First-principles data

## Ti2Ga (P63/mmc)
PBEsol results
unit-cell volume: 93.42 Å³
number of formula units Z: 2

## TaPd4In (C2/m)
r2SCAN results
unit-cell volume: 192.6 Å³
number of atoms in the cell: 12

## ordered Cd0.5Zn0.5Se (Amm2)
SevenNet-0 (machine-learned potential) results
unit-cell volume: 186.1 Å³
number of atoms in the cell: 8

## dicobalt arsenide (I4/mmm)
r²SCAN-L results
unit-cell volume (Z = 2): 77.11 Å³